First-principles data

| Crystal | Space group | System | Method | Result |
|---|---|---|---|---|
| IrLaF6 | P-31c | - | r²SCAN | ΔHf -2.93 eV/atom |
| RhFeKSe3 | P-1 | - | r²SCAN | energy above the convex hull 17 meV atom⁻¹; cohesive energy (E_coh) 3.84 eV/atom; calculated density 5.15 g/cc |
| C4H5CoN9 | P2_1/c | - | r²SCAN+rVV10 | H 1s orbital occupancy per atom 0.5; occupied H 1s band center relative to the valence band maximum -7.28 eV |
| ZrCs3OF5 | I4mm | - | r²SCAN | ΔHf -3.33 eV/atom |
| Ba3IrO5 | Immm | - | r²SCAN | energy above the convex hull 21 meV atom⁻¹; cohesive energy (E_coh) 5.32 eV/atom; calculated density 7.57 g/cc; SOC-corrected formation energy -2.288 eV/atom |
| BeCu2SiTe4 | I-42m | missing tellurium atom, under the most favorable growth conditions for the defect | r²SCAN+rVV10 with HSE06 band edges | charge-state 0 formation energy (EF at the VB maximum) 2.30 eV; charge-state -2 formation energy (EF at the VB maximum) 3.52 eV; charge-state -3 formation energy (EF at the VB maximum) 5.17 eV |
| Fe2MnP | I-4 | - | r²SCAN | local magnetic moment on Mn 2.98 μB; local magnetic moment on P -0.11 μB |
| KH2PO3S | Cm | - | r²SCAN | energy above the convex hull 0.0 meV atom⁻¹; cohesive energy (E_coh) 4.18 eV/atom; calculated density 2.20 g/cc |